Calculated properties

| formula | system | method | remark | free-to-bound emission linewidth at 300 K (electron capture in charge state +1) [eV] |
|---|---|---|---|---|
| tetragonal BaTiO$_3$ | Cu incorporated on the Ba sublattice | DD-RSH-CAM | By its imaginary polar vibration the perfect crystal would distort at 0 K, and these numbers are for the undistorted form | 0.81 |